Simulation summary

At the DFT (LDA) level, ScAgSeTe (space group No. 166) shows a cell volume V (hexagonal axes, Z = 6) of 559.7 Å³.

At the DFT-r2SCAN level, MoP<sub>2</sub>O<sub>7</sub> (space group No. 5) shows a unit cell volume (20 atoms) of 240.6 Å³.

At the MACE-MPA-0 (machine-learned potential) level, Pb<sub>3</sub>HfZrRuO<sub>9</sub> (space group No. 156) shows a volume of the unit cell of 212.9 Å³, a number of formula units Z of 1 and a volume per atom of 14.19 Å³.

At the DFT-r2SCAN level, Rh<sub>2</sub>BeAl (space group No. 123) shows a unit cell volume of 47.52 Å³, a number of atoms in the cell of 4 and a volume per atom of 11.88 Å³.

At the DFT-r2SCAN level, KLiTe (space group No. 129) shows a volume of the conventional unit cell (6 atoms) of 180.4 Å³ and a volume per atom of 30.07 Å³.

According to r²SCAN+rVV10, SnWS<sub>2</sub>Se<sub>2</sub> (space group No. 156) has a cell volume V of 129.8 Å³, a number of atoms in the cell of 6 and a volume per atom of 21.64 Å³.

At the DFT-r2SCAN level, Co<sub>9</sub>Cu<sub>2</sub>Pd (space group No. 71) shows a unit cell volume of 273.5 Å³, a number of formula units Z of 2 and a volume per atom of 11.40 Å³.

At the optB88-vdW level, Si<sub>6</sub>C<sub>5</sub>Ge (space group No. 156) shows a cell volume V (12 atoms) of 152.5 Å³ and a volume per atom of 12.71 Å³.

At the SevenNet-l3i5 (machine-learned potential) level, ZnMnAs (space group No. 129) shows a cell volume V of 96.84 Å³ and a number of atoms in the cell of 6.

At the PET-MAD-S 1.6 (machine-learned potential) level, Y<sub>2</sub>C<sub>3</sub>N<sub>6</sub> (space group No. 12) shows a volume of the conventional unit cell (22 atoms) of 281.4 Å³ and a volume per atom of 12.79 Å³.

According to DFT-r2SCAN, V<sub>3</sub>RhPt<sub>4</sub> (space group No. 38) has a cell volume V (16 atoms) of 226.3 Å³ and a volume per atom of 14.15 Å³.

At the DFT-r2SCAN level, Hg<sub>3</sub>S<sub>2</sub>Se (space group No. 160) shows a unit cell volume (hexagonal axes) of 489.5 Å³ and a number of formula units Z of 3.

At the r²SCAN+rVV10 level, Ge<sub>4</sub>Se<sub>3</sub>Te (space group No. 6) shows a unit cell volume of 199.6 Å³ and a number of atoms in the cell of 8.

According to r²SCAN+rVV10, CsSeS (space group No. 14) has a conventional cell volume (12 atoms) of 411.5 Å³.

According to DFT-PBEsol, K2SrMnV2O8 (space group P-3m1) has a conventional cell volume of 194.4 Å³ and a number of formula units Z of 1.

According to DFT-r2SCAN, AgYMgTe<sub>3</sub> (space group No. 160) has a unit cell volume (hexagonal axes) of 585.9 Å³ and a number of atoms in the cell of 18.